MgGaAlO4 in Imma / DFT (PBEsol) / volume of the conventional unit cell 279.3 Å³ / number of atoms in the cell 28 / volume per atom 9.976 Å³
Zr2Ir2Ge in C2/c / DFT (r2SCAN) / cell volume V (20 atoms) 352.0 Å³ / volume per atom 17.60 Å³
MgTiNi2 in Fm-3m / DFT (r2SCAN) / volume of the unit cell (16 atoms) 213.0 Å³ / volume per atom 13.31 Å³
MoCo in Pm-3m / DFT (r2SCAN) (remark: not the ground state) / cell volume V (Z = 1) 26.91 Å³ / volume per atom 13.45 Å³
ordered Sc0.75In0.25N in Cmmm / PET-OMat-S+D3(BJ) (machine-learned potential) / unit-cell volume (16 atoms) 185.5 Å³
Fe2AlGe in P4/mmm / MACE-MPA-0 (machine-learned potential) / conventional cell volume (Z = 1) 46.39 Å³ / volume per atom 11.60 Å³
CdF2 in P-3m1 / r²SCAN+rVV10 / unit cell volume 41.67 Å³ / number of formula units Z 1
Sc2InGaS6 in P-6m2 / MACE-MPA-0 (machine-learned potential) / unit cell volume 222.7 Å³ / number of atoms in the cell 10
Ba4Tb8Rh14Ir9 in P2/m / DFT (r2SCAN) / volume of the conventional unit cell (35 atoms) 662.5 Å³ / volume per atom 18.93 Å³
Ge3Sb4 in P63/m / DFT (r2SCAN) / unit cell volume 474.7 Å³ / number of atoms in the cell 14
LiAgIn2Se4 in I-4 / DFT (PBEsol) / cell volume 424.1 Å³ / number of formula units Z 2
Na2N in Imm2 / rev-vdW-DF2 / unit cell volume (Z = 12) 884.5 Å³ / volume per atom 24.57 Å³